At the r2SCAN with HSE06 band edges level, Li_Zn in rhombohedral YZnPO (R-3m) (under the most favorable growth conditions for the defect) shows a charge-state 0 formation energy (E_F at the VB maximum) of 0.72 eV and a charge-state -1 formation energy (E_F at the VB maximum) of 0.75 eV.